First-principles data

Within PBEsol+U, Ca2Eu2As2O [I4/mmm] (1 + 1 superlattice) is found to have a largest spin moment on one atom of 6.742 μB. BaLuHO2 [P3221] was studied in r²SCAN, where its formation energy equals -2.68 eV per atom. Within r²SCAN+rVV10, lutetium oxybromide [P4/nmm] (at 600 K) is found to have a frequency below which heat is carried in 100 nm grains (50%) of 94 cm-1 and a frequency below which heat is carried in 100 nm grains (90%) of 495 cm-1. Ca2IrZn3 [R-3m] was studied in r²SCAN, where its absorption of a small sphere in water (400 to 700 nm) equals 22 μm²/μm³ and its absorption of a small sphere in water (700 to 1350 nm) equals 6.0 μm²/μm³.